Computed values

According to r2SCAN, tetragonal GaInCdTe4 (I-4) has a unit cell volume (Z = 2) of 489.4 Å³ and a volume per atom of 34.96 Å³.
At the r2SCAN level, trigonal SrBaSF2 (P3m1) shows a unit cell volume (Z = 2) of 227.9 Å³ and a volume per atom of 22.79 Å³.